DFT results

* Ti2HfCN2 (space group I4mm): GGA-PBEsol cell volume V (12 atoms) 123.9 Å³
* Hf8Pd9Sn7 (space group F-43m): r²SCAN cell volume V (Z = 4) 2011 Å³